Simulation summary

When Ge2H7NS (Cc, No. 9) is calculated with GW (G₀W₀@HSE06), the theoretical band gap is 5.1 eV.
We ran r2SCAN on Ba4SrIr3O12 (C2/m, No. 12) and found that its field gradient Vzz (Sr) is -4.01 ×10²¹ V/m², its field gradient's asymmetry (Sr) is 0.54, its quadrupole coupling size (Sr) is 29.6 MHz and its highest NQR line (Sr) is 4.81 MHz.
When AgSc(CO3)2 (C2/c) is calculated with r2SCAN, the distance to the next valence band is 0.00 eV.
We ran LDA on an Ag_Hg center (site 6 of 7) in Hg7Se3Te4 (Cm, No. 8) (1 in 21) and found that its theoretical gap between filled and empty levels is 0.000 eV.
We ran r2SCAN on TiPtNiCd (I-4m2, No. 119) and found that its density is 11.43 g/cm³, its mean distance to the nearest neighbour is 2.740 Å, its lattice constant a is 4.019 Å, its lattice constant c is 7.449 Å and its mean distance from the Cd site to its 12 nearest neighbours is 2.774 Å.
When a neutral Cu vacancy in chalcopyrite CuGaS2 (I-42d) (Cu-rich) is calculated with r2SCAN, the unrelaxed formation energy is 0.74 eV.
When the (111) surface plane of Ni3Ga (Pm-3m, No. 221) is calculated with r2SCAN, the surface energy is 1.8 J/m2.
We ran PBEsol on Ti3MoRu2 (P4/mmm, No. 123) (on the lattice of Zr3MoRu2) and found that its density of states within about 0.2 eV of the Fermi level is 0.802 states/eV per atom.
When interstitial Bi in Mg3BiN (Pm-3m) (in the growth that favours it most) is calculated with r2SCAN with HSE06 band edges (remark: further charges may be stable), the formation energy with Fermi level at valence band top (charge +3) is 5.96 eV, the formation energy with Fermi level at valence band top (charge +2) is 6.71 eV and the formation energy with Fermi level at valence band top (charge +1) is 6.57 eV.
When a V_O center in lithium ditungstate (Li2W2O7) (P-1, No. 2) (site 2i at 0.08 0.71 0.87) is calculated with DD-RSH-CAM, the transition level above valence band (+2/+1) is 4.11 eV, the transition level below conduction band (+2/+1) is 2.77 eV, the transition level above valence band (+1/0) is 5.83 eV and the transition level below conduction band (+1/0) is 1.05 eV.
We ran r2SCAN+rVV10 on CsMgScBr6 (P312, No. 149) and found that its electron density of states mass is 9.0 m_e, its effective density of conduction states at 300 K is 6.8e+20 per cm³, its distance to the next conduction band is 0.06 eV, its hole mass is 3.3 m_e, its hole density of states mass is 9.4 m_e and its effective density of valence states at 300 K is 7.2e+20 per cm³.
We ran r2SCAN on amorphous SiO2/largely crystalline HfO2 with an oxide layer of 75% Ca and 25% Ti (remark: a learned potential made the glass) and found that its threshold shift is -0.563 V, its added thickness is 2.124 Å and its energy per cation from its crystalline oxide is -0.543 eV.
We ran r2SCAN+rVV10 with HSE06 band edges on F-43m BN(100) on I-42m Zr3GeO8(001) and found that its valence offset (film less substrate) is 2.17 eV and its conduction offset (film less substrate) is 2.25 eV.
We ran r2SCAN on SrRhCu2 (R-3m, No. 166) and found that its shear modulus is 28.8 GPa, its Young's modulus is 76.6 GPa, its Poisson ratio is 0.33, its density is 6.59 g/cm³, its hydrostatic bulk modulus is 69.2 GPa and its universal anisotropy index is 4.9.
We ran r2SCAN+rVV10 with HSE06 band edges on a F_Te center in 2H-molybdenum ditelluride (P6_3/mmc, No. 194) and found that its zero phonon line (hole capture at charge 0) is 0.76 eV, its relaxation energy (hole capture at charge 0) is 0.38 eV, its mean phonon energy (hole capture at charge 0) is 15 meV, its lower bound on the Huang Rhys factor (hole capture at charge 0) is 25.5, its classical barrier to nonradiative capture (hole capture at charge 0) is 0.10 eV and its emission peak if radiative (hole capture at charge 0) is 0.38 eV.
We ran r2SCAN+rVV10 on F-43m TaRuSb (110) with a C2/m TaSb2 (001) overlayer and found that its shortest distance across is 2.63 Å and its interface dipole is -0.30 eV.